Calculated properties

LaYCo₄P₄ (space group P4/mmm) by r2SCAN => Bader partial charge averaged over La sites 1.56 e, Bader partial charge averaged over Y sites 1.73 e, Bader partial charge averaged over Co sites 0.04 e, Bader partial charge averaged over P sites -0.86 e
ordered In₀.₅Ga₀.₅Te (space group I4/mcm), uniaxial strain ∥ [100]: -1% by PBEsol => c-axis lattice parameter 6.691 Å, ρ_calc 6.439 g cm⁻³, nearest-neighbor distance averaged over all atoms 2.828 Å, distance from gallium to the closest atom in its first coordination shell 2.655 Å, longest center-to-vertex distance in the Ga coordination polyhedron 2.655 Å, mean transverse strain ε_trans 0.239 %
FePd₂Pt (space group P2₁/m) by r2SCAN => unscreened plasma frequency 5.59 eV, Fermi velocity v_F (rms) 5.60 ×10⁵ m/s, ρλ 10.6 ×10⁻¹⁶ Ω m², min. plasma freq. 5.56 eV, maximum plasma frequency 5.63 eV, ρ_0λ along the best axis 10.5 ×10⁻¹⁶ Ω m²
BaPdAsO₆ (space group P312) by PBEsol => lowest ω_opt(Γ) (< 0 if imaginary) 90.36 cm^-1
Ag₅Zn₄Al (space group P4/mmm) by r2SCAN => resistivity–mean free path product along the worst axis 11.8 ×10⁻¹⁶ Ω m²
alpha-cobaltous sulfate by r2SCAN+U => n(Co 3d) per atom summed over filled states 7.2, centre of gravity of the occupied Co 3d states with respect to the top of the valence band -2.37 eV, n(S 3p) per atom summed over filled states 1.2, centre of gravity of the occupied S 3p states with respect to the top of the valence band -6.90 eV, n(O 2p) per atom summed over filled states 4.9, centre of gravity of the occupied O 2p states with respect to the top of the valence band -3.70 eV
hexagonal TlInS₂(0001)/hexagonal MoSe₂(0001) stack by r2SCAN+rVV10 => work of separation W_sep 0.213 J/m², minimum atom–atom distance between film and substrate 3.52 Å, interfacial dipole -0.105 eV
Tm₂Fe₂Si₂C (space group C2/m) by r2SCAN => resistivity–mean free path product along the worst axis 65.3 ×10⁻¹⁶ Ω m²